Calculated properties

We ran DFT (r2SCAN) on Ti₄Nb₄Ru in Fmmm, no. 69 and found that its ρ × λ (worst axis) is 12.9 ×10⁻¹⁶ Ω m². We ran DFT (r2SCAN) on HfZrTiNi2Pd2As4 in Pm and found that its ρ × λ (worst axis) is 197 ×10⁻¹⁶ Ω m². We ran DFT (r2SCAN) on Zr₂Zn₂Ga in P4/mbm, no. 127 and found that its ρ × λ (worst axis) is 27.8 ×10⁻¹⁶ Ω m². When Y6Ga2Al in P-62m is calculated with DFT (r2SCAN), the ρ × λ (worst axis) is 53.8 ×10⁻¹⁶ Ω m² and the degree of spin polarization of the current is 41 %. When Ba₃MgZn₂ in P4/mmm, no. 123 is calculated with DFT (r2SCAN), the ρ × λ (worst axis) is 20.1 ×10⁻¹⁶ Ω m². We ran DFT (r2SCAN) on Pd2AsSe3 in C2/m and found that its ρ × λ (worst axis) is 34.7 ×10⁻¹⁶ Ω m². When ZrV₃B₄ in Pmm2, no. 25 is calculated with DFT (r2SCAN), the ρ × λ (worst axis) is 32.4 ×10⁻¹⁶ Ω m². When MnFeRu₂ in P4/mmm, no. 123 is calculated with DFT (r2SCAN), the ρ × λ (worst axis) is 13.7 ×10⁻¹⁶ Ω m². We ran DFT (r2SCAN) on Ag2Au4Ga in C2/m and found that its ρ × λ (worst axis) is 17.8 ×10⁻¹⁶ Ω m². When BaCuAmSe₃ in Cmcm, no. 63 is calculated with r²SCAN+rVV10, the ρ × λ (worst axis) is 321 ×10⁻¹⁶ Ω m² and the degree of spin polarization of the current is 100 %. When Y₅SnBi₄ in I4/m, no. 87 is calculated with r²SCAN+rVV10, the ρ × λ (worst axis) is 38.7 ×10⁻¹⁶ Ω m². When Mg5Pt3 in I4/mcm is calculated with DFT (r2SCAN), the ρ × λ (worst axis) is 15.5 ×10⁻¹⁶ Ω m². When Cs₂CoBr₄Cl₂ in Immm, no. 71 is calculated with r²SCAN+U+rVV10, the ρ × λ (worst axis) is 670 ×10⁻¹⁶ Ω m² and the degree of spin polarization of the current is 74 %. We ran DFT (r2SCAN) on NbFeP₂ in Pnma, no. 62 and found that its ρ × λ (worst axis) is 33.4 ×10⁻¹⁶ Ω m² and its degree of spin polarization of the current is 10 %. When FeCoAl₂ in P4/mmm, no. 123 is calculated with DFT (r2SCAN), the ρ × λ (worst axis) is 28.7 ×10⁻¹⁶ Ω m². When Ta₂NbIr in P4₂/mmc, no. 131 is calculated with DFT (r2SCAN), the ρ × λ (worst axis) is 17.4 ×10⁻¹⁶ Ω m². We ran DFT (r2SCAN) on Ba8Ni2Au in C2/m and found that its ρ × λ (worst axis) is 56.2 ×10⁻¹⁶ Ω m². We ran DFT (r2SCAN) on TaMn4Pt15 in P4/mmm and found that its ρ × λ (worst axis) is 18.5 ×10⁻¹⁶ Ω m² and its degree of spin polarization of the current is 6 %. We ran DFT (r2SCAN) on FeCo7 in P4/mmm and found that its ρ × λ (worst axis) is 9.12 ×10⁻¹⁶ Ω m² and its degree of spin polarization of the current is 58 %. When MgNiB4 in Pbam is calculated with DFT (r2SCAN), the ρ × λ (worst axis) is 24.7 ×10⁻¹⁶ Ω m². When Ni₂Pd₅Cu in I4/mmm, no. 139 is calculated with DFT (r2SCAN), the ρ × λ (worst axis) is 13.1 ×10⁻¹⁶ Ω m². When Gd₆FeBi₂ in P6̄2m, no. 189 is calculated with r²SCAN+rVV10, the ρ × λ (worst axis) is 62.8 ×10⁻¹⁶ Ω m² and the degree of spin polarization of the current is 82 %. When Ta₃NbMo₈ in Immm, no. 71 is calculated with DFT (r2SCAN), the ρ × λ (worst axis) is 10.5 ×10⁻¹⁶ Ω m². When Pt₂ZrIn in P6₃/mmc, no. 194 is calculated with DFT (r2SCAN), the ρ × λ (worst axis) is 16.8 ×10⁻¹⁶ Ω m².